DFT results

We ran rev-vdW-DF2 on ordered Zr1.5Ti1.5TaN [Fmmm] and found that its conventional cell volume is 645.8 Å³ and its number of atoms in the cell is 40.
When the strontium selenide SrSe4 [Cmmm] is calculated with r2SCAN+rVV10, the conventional cell volume is 281.8 Å³ and the number of formula units Z is 2.
We ran vdW-DF on the cobalt magnesium silicide Co2MgSi [Fm-3m] and found that its conventional cell volume is 193.9 Å³, its number of atoms in the cell is 16 and its volume per atom is 12.12 Å³.
We ran PET-MAD-S 1.6 (machine-learned potential) on the lead cadmium tin sulfide Pb2CdSnS4 [P4/mmm] and found that its conventional cell volume (Z = 1) is 198.3 Å³ and its volume per atom is 24.78 Å³.
When intermetallic Mn3Pd7Cu2 [Fmmm] is calculated with r2SCAN, the conventional cell volume is 689.8 Å³ and the number of formula units Z is 4.
When CuAu-ordered GaP0.5As0.5 [P-4m2] is calculated with r2SCAN, the conventional cell volume is 86.75 Å³, the number of atoms in the cell is 4 and the volume per atom is 21.69 Å³.
We ran HSE06 on the copper magnesium nickel oxide CuMgNi2O4 [I4/mcm] and found that its conventional cell volume (Z = 4) is 296.0 Å³.
When the zirconium niobium oxide ZrNb3O8 [Cmmm] is calculated with r2SCAN, the conventional cell volume (Z = 2) is 291.0 Å³.